Within r2SCAN+U, Ca2Cu3O4Br2 (I4/mmm) is found to have a formation energy of -1.7 eV atom⁻¹.
Within r²SCAN, Ruddlesden–Popper TiLaLiO₄ is found to have an effective mass of electrons of 0.92 mₑ.
Within r2SCAN+rVV10 with HSE06 band edges, single-layer WS₂ contacted by CoSi₂ (110) (remark: this method failed a lab check: a barrier's change between two contacts, against spectra) is found to have an electron Schottky barrier of 0.846 eV and a hole Schottky barrier of 1.22 eV.
the (100) IrSc₂O₆ surface (P4₂/mnm) (outermost layer O, subsurface 2 O, from the bulk band edges) was studied in r²SCAN, where its surface electron affinity χ equals 6.8 eV.
monoclinic GeP (C2/m) was studied in r2SCAN+rVV10 with HSE06 band edges, where its p-type pinning level above the valence band edge equals -0.33 eV and its E_C − E_F at the n-type dopability limit equals 0.21 eV.
Mg3NbAu4 (P4/mmm) was studied in MACE-MPA-0 (machine-learned potential), where its C44 equals 63.94 GPa, its Poisson's ratio (Hill) equals 0.347, its longitudinal wave velocity of the polycrystalline aggregate equals 3.471 km/s, its transverse acoustic velocity v_T in polycrystalline form equals 1.678 km/s and its θ_D^el equals 215.0 K.
Within HSE06, Al vacancy in zinc-blende AlP (F-43m) is found to have a transition level ε(2-/3-) measured from the VBM of 1.86 eV and a transition level ε(2-/3-) measured down from the CBM of 0.43 eV.
Within r²SCAN, NiCo₃ (Pm-3m) (at 6 GPa) (remark: doubtful) is found to have an average band velocity magnitude at E_F of 3.743 10⁵ m/s.
Within r2SCAN+rVV10, the (010) surface of C14H16CdN2O6S (C2/c) (ending in 2 H (out of H2S) over 2 C (out of C6H4O4), 2 H, half a plane of C, 2 H, C4H4O4 (out of C6H4O4), S (out of H2S) and C2N2) is found to have a mean in-plane tensile surface stress of 0.4 N/m.
ordered LaSb₀.₈As₀.₂ (I4/mmm) was studied in r2SCAN+rVV10, where its DOS at E_F equals 0.070 per eV per atom.
Within G0W0 with spin-orbit coupling, ordered ZnSe₀.₂₅S₀.₇₅ (P-43m) is found to have a computed E_g of 3.3 eV.
Within HSE06, Ba4PbSeI2 (P2/m) is found to have a computed minimum direct band gap of 0.157 eV.
Hf–Y–O–N glass (28 at.% Hf, 7.4 at.% Y, 59.4 at.% O and 5.2 at.% N) was studied in r2SCAN+rVV10 (remark: a learned potential made the glass; this method failed its lab check; its conductivities tend to be low), where its Allen–Feldman thermal conductivity κ_AF at T = 100 K equals 0.430 W/m-K, its Allen–Feldman thermal conductivity κ_AF at T = 150 K equals 0.589 W/m-K, its Allen–Feldman thermal conductivity κ_AF at T = 200 K equals 0.708 W/m-K, its Allen–Feldman thermal conductivity κ_AF at T = 250 K equals 0.793 W/m-K, its Allen–Feldman thermal conductivity κ_AF at T = 400 K equals 0.926 W/m-K and its Allen–Feldman thermal conductivity κ_AF at T = 500 K equals 0.967 W/m-K.
I4/mmm In(001) on Fm-3m BaS(100), fit 2 was studied in r2SCAN+rVV10, where its shortest interatomic distance across the interface equals 2.83 angstrom and its interface dipole equals 1.74 eV.
Within r2SCAN+rVV10, Fm-3m Al(100) on Fm-3m SrS(100) is found to have a shortest interatomic distance across the interface of 2.52 angstrom and an interface dipole of 1.56 eV.
YAgGa6 (P4/mmm) was studied in r²SCAN, where its DOS at E_F equals 0.17 per eV per atom.